Computed values

| compound | symmetry | case | method | theoretical band gap [eV] |
|---|---|---|---|---|
| FeNiRh2 | I4/mmm | - | HSE06 | 0.00 |
| WFePt2 intermetallic | P4/mmm, tetragonal | - | HSE06 | 0.00 |
| Cu2ZnGeS2.5Se1.5 | I-42m, tetragonal | substitutionally disordered alloy | HSE06 | 1.30 |
| HfTi2Pd4As4 (hafnium titanium palladium arsenide) | Pm, monoclinic | - | HSE06 | 0.00 |